According to r2SCAN+rVV10, Sr2Ta2O7 (Cmc21) has a volume of the conventional unit cell of 607.6 Å³ and a number of formula units Z of 4. According to PBEsol, Cu1 Mg1 Zn2 (No. 139) has a volume of the conventional unit cell (8 atoms) of 113.7 Å³. According to PBEsol, Co2 Mn1 Ni4 Pd1 (No. 115) has a volume of the conventional unit cell (8 atoms) of 89.30 Å³. At the PBEsol level, Ag1 Cs1 I6 Rb1 Sb1 (No. 99) shows a volume of the conventional unit cell (Z = 1) of 418.3 Å³. At the PBEsol level, Ga1 Si1 Yb2 (No. 38) shows a volume of the conventional unit cell of 179.0 Å³ and a number of atoms in the cell of 8. According to r2SCAN, O5 W3 (No. 4) has a volume of the conventional unit cell of 721.9 Å³ and a number of formula units Z of 8. According to r2SCAN, Ge4 Hf1 N8 Si1 (No. 160) has a volume of the conventional unit cell (hexagonal axes, 42 atoms) of 432.0 Å³. According to PBE, Ga3AlP2As2 (Cm) has a volume of the conventional unit cell of 355.4 Å³, a number of atoms in the cell of 16 and a volume per atom of 22.21 Å³.